DFT results

hexagonal Ti4ZnInN2 (P-6m2, no. 187) by PET-MAD-S 1.6 (machine-learned potential) -> unit-cell volume 109.0 Å³, number of atoms in the cell 8
LiZn3InS5 (P1) by r2SCAN+rVV10 -> unit-cell volume 614.4 Å³, number of atoms in the cell 30
orthorhombic TiVO4 (Cmmm, no. 65) by r2SCAN+U -> unit-cell volume 121.6 Å³, number of formula units Z 2
rhombohedral AuCrS2 (R-3m, no. 166) by r2SCAN+rVV10 -> unit-cell volume (hexagonal axes) 227.4 Å³, number of atoms in the cell 12
Co4Rh (I4/m) by SevenNet-l3i5 (machine-learned potential) -> unit-cell volume (Z = 2) 114.6 Å³
rhombohedral SnBiTe3 (R-3, no. 148) by HSE06+D3 -> unit-cell volume (hexagonal axes, Z = 6) 1071 Å³
trigonal MgCd3Te4 (P3m1, no. 156) by optB86b-vdW -> unit-cell volume 279.1 Å³, number of formula units Z 1
rhombohedral CsTlF2 (R-3m, no. 166) by r2SCAN+rVV10 -> unit-cell volume (hexagonal axes, 12 atoms) 281.9 Å³